DFT results

ordered Cs0.5K0.5HI2 in I422, no. 97, lattice fixed to that of CsRbH2I4 by DFT (PBEsol) → lowest optical phonon frequency at Γ (imaginary shown as negative) 16.67 1/cm, orientationally averaged electronic relative permittivity εr,∞ 3.405, n_avg (long-wavelength limit, mean over directions) 1.845, signed birefringence (nε − nω) -0.271
BePbSb2 in I-42d, no. 122, ε_biax = +2% in the (100) plane by DFT (r2SCAN) → lowest optical phonon frequency at Γ (imaginary shown as negative) 45.81 1/cm
Hf3As4 in I-43d, no. 220 by DFT (r2SCAN) → lowest optical phonon frequency at Γ (imaginary shown as negative) 58.38 1/cm
ordered In0.4Ga0.6N in I-4m2, no. 119 by DFT (PBEsol) → lowest optical phonon frequency at Γ (imaginary shown as negative) 85.18 1/cm
Ga2Te5 in I4/m, no. 87 by DFT (PBEsol) → lowest optical phonon frequency at Γ (imaginary shown as negative) 60.08 1/cm
BaMgBiF in P4/nmm, no. 129 by r2SCAN+D3(BJ) → lowest optical phonon frequency at Γ (imaginary shown as negative) 61.40 1/cm, orientationally averaged electronic relative permittivity εr,∞ 7.140, n_avg (long-wavelength limit, mean over directions) 2.672
Ti5Pt3 in P4/mmm, no. 123 by DFT (PBEsol) → lowest optical phonon frequency at Γ (imaginary shown as negative) 61.26 1/cm
CsCo2P2 in I4/mmm, no. 139 by DFT (r2SCAN) → lowest optical phonon frequency at Γ (imaginary shown as negative) 73.12 1/cm
Mg4CuGa in I422, no. 97, ε_biax = -3% in the (100) plane by DFT (PBEsol) → lowest optical phonon frequency at Γ (imaginary shown as negative) 106.3 1/cm
La2ZrScGe2 in Immm by hybrid DFT (HSE06) → lowest optical phonon frequency at Γ (imaginary shown as negative) 76.63 1/cm
Pb4CdSTe4 in R-3m by DFT (r2SCAN) → lowest optical phonon frequency at Γ (imaginary shown as negative) 24.60 1/cm
Ba3Mg2Cu2As4 in P-3m1 by hybrid DFT (HSE06) → lowest optical phonon frequency at Γ (imaginary shown as negative) 47.14 1/cm
Ba3TiSn2O9 in P-3m1, no. 164 by PET-MAD-S 1.6 (machine-learned potential) → lowest optical phonon frequency at Γ (imaginary shown as negative) 100.8 1/cm, direction-averaged lattice contribution to the thermal conductivity at 300 K 7.044 W/(m·K), basal-plane (⊥ c) lattice thermal conductivity at T = 300 K 6.818 W/(m·K), c-axis lattice thermal conductivity at 300 K 7.494 W/(m·K), isotropic average of the lattice thermal conductivity tensor at 300 K in the absence of isotopic disorder 7.100 W/(m·K)
PtAl4 in R-3m by EAM (force field) (remark: doubtful: it relaxed to a cell whose proportions differ from the given one's by over 8%) → lowest optical phonon frequency at Γ (imaginary shown as negative) 62.91 1/cm
ordered Mg0.5Cd0.5Se0.25Te0.75 in Fmm2, no. 42 by optPBE-vdW → lowest optical phonon frequency at Γ (imaginary shown as negative) 41.91 1/cm
Sr2IrAuC in P4/mmm by DFT (PBEsol) → lowest optical phonon frequency at Γ (imaginary shown as negative) 20.87 1/cm, ρab (phonon-limited, 300 K) 40.00 μΩ cm, 300 K lattice-scattering resistivity along c 6.508 μΩ cm, electron-phonon coupling strength λ 0.230, electronic mean free path at T = 300 K 12.35 nm